DFT results

When La2Cu2Se5 in P4_2/m is calculated with BEEF-vdW, the unit cell volume (18 atoms) is 470.5 Å³.
When IrAl2 in P6_422 is calculated with DFT-PBE, the volume of the conventional unit cell is 130.0 Å³ and the number of atoms in the cell is 9.
We ran rVV10 on TiW7 in Im-3m and found that its unit cell volume (Z = 2) is 260.5 Å³.
When tetragonal thallium indium ditelluride is calculated with r²SCAN+rVV10, the volume of the unit cell is 524.6 Å³ and the number of atoms in the cell is 16.
When ordered Mo0.5W0.5O3 in P4/n is calculated with r²SCAN+rVV10, the unit cell volume (16 atoms) is 212.6 Å³.
When TiNbCSi in R3m is calculated with PET-MAD-S 1.6 (machine-learned potential), the cell volume (hexagonal axes, Z = 3) is 161.5 Å³ and the volume per atom is 13.46 Å³.
We ran DFT-r2SCAN on TiNbRu2 in P4/mmm and found that its cell volume V (Z = 1) is 60.28 Å³ and its volume per atom is 15.07 Å³.
When Ag2CdGeSe4 in I-4 is calculated with r²SCAN+rVV10, the unit cell volume (16 atoms) is 416.3 Å³.
We ran DFT-HSE06 on Ta8Ru3Zn in P4/mmm and found that its cell volume (Z = 1) is 197.7 Å³.
We ran DFT-HSE06 on Y6SnSiC2 in Fm-3m and found that its volume of the unit cell is 903.5 Å³ and its number of formula units Z is 4.
We ran SevenNet-0 (machine-learned potential) on CuAgCoBr4 in I-4 and found that its unit cell volume is 410.5 Å³ and its number of formula units Z is 2.
When ordered Ba0.5Ca0.5NiSi in P4mm is calculated with DFT-r2SCAN, the unit-cell volume (6 atoms) is 140.4 Å³.
We ran DFT (LDA) on Au2AgZn in P4/mmm and found that its volume of the conventional unit cell is 62.48 Å³ and its number of atoms in the cell is 4.
When V2MoRu in P4/mmm is calculated with DFT-r2SCAN, the conventional cell volume is 55.28 Å³, the number of atoms in the cell is 4 and the volume per atom is 13.82 Å³.
When LuOs2Si2 in I4/mmm is calculated with DFT-PBEsol, the unit cell volume (Z = 2) is 161.1 Å³.
We ran PET-MAD-S 1.6 (machine-learned potential) on YZn4Ga2 in Cmmm and found that its unit-cell volume is 235.6 Å³, its number of atoms in the cell is 14 and its volume per atom is 16.83 Å³.
When ZnAlSbSe in R3m is calculated with DFT-HSE06, the cell volume V (hexagonal axes) is 317.0 Å³ and the number of formula units Z is 3.
We ran DFT-PBE on LaAgO2 in P6_3/mmc and found that its unit cell volume (8 atoms) is 157.9 Å³.
We ran r²SCAN+D3(BJ)-ATM on Cs2CaS2 in Ibam and found that its volume of the unit cell is 747.9 Å³, its number of atoms in the cell is 20 and its volume per atom is 37.40 Å³.
We ran r²SCAN+rVV10 on Li2BaI4 in Pnma and found that its unit cell volume (Z = 4) is 945.3 Å³.
We ran DFT-PBE on Nb8AsP7 in C2 and found that its unit cell volume is 517.6 Å³, its number of formula units Z is 2 and its volume per atom is 16.18 Å³.
We ran DFT-PBEsol on In2CS in R3m and found that its unit-cell volume (hexagonal axes) is 247.2 Å³, its number of atoms in the cell is 12 and its volume per atom is 20.60 Å³.
When GeHf3O8 in Pmmm is calculated with DFT-PBE (remark: doubtful), the cell volume is 146.4 Å³ and the number of atoms in the cell is 12.
We ran MACE-MPA-0 (machine-learned potential) on Cu3In in Pm-3m and found that its cell volume V (Z = 1) is 57.64 Å³.